Simulation summary

r2SCAN gives GeRu2V (P4/mmm) a largest spin moment within a sphere of 1.02 μB.
r2SCAN gives Ca3Ga4Sr3 (Amm2) an elastic constant (C11) of 42.3 GPa, an elastic constant (C12) of 15.8 GPa, an elastic constant (C13) of 29.6 GPa, an elastic constant (C22) of 57.8 GPa, an elastic constant (C23) of 20.3 GPa and an elastic constant (C33) of 38.4 GPa.
r2SCANh predicts that KYSe2 (R3m) has a calculated smallest direct gap of 3.847 eV.
PBEsol predicts that CrSi (P4/nmm) has a calculated band gap of 0.00 eV. Experimentally, CrSi (P213) has a band gap of 0 eV (metallic, no gap).
r2SCAN+rVV10 predicts that Ba5HP3 (P6_3/mcm) has a formation energy of -1.19 eV per atom.
r2SCAN predicts that Y4AlSi3 (Pmm2) has an interband ε2 (3 eV) of 13 and an interband ε2 (5 eV) of 8.7.
r2SCAN gives Ca3HfZr2N6 (C2/m) a formation energy of -1.78 eV per atom.
r2SCAN gives Fe4TiZr (F-43m) a bulk modulus of 142 GPa.
r2SCAN gives the (110) surface of HoH2 (Fm-3m) (ending in half a plane of HoH2 over HoH2) a surface energy of 1.19 J/m².
r2SCAN predicts that Mg2Pd3Ag2 (R-3m) has an interband ε2 (0.5 eV) of 97, an interband ε2 (0.75 eV) of 37, an interband ε2 (1 eV) of 22, an interband ε2 (1.25 eV) of 16, an interband ε2 (1.5 eV) of 14 and an interband ε2 (2 eV) of 11.
r2SCAN+rVV10 predicts that Sb-121 Moessbauer spectrometry of AuBaSb3 (P2_1/m) has a mean isomer shift against InSb of -1.89 mm/s.
r2SCAN predicts that AuInO4Ra2 (P4/mmm) has a nearest neighbours (Au–O) of 2.00 Å, a nearest neighbours (In–O) of 2.11 Å and a nearest neighbours (Ra–O) of 2.89 Å.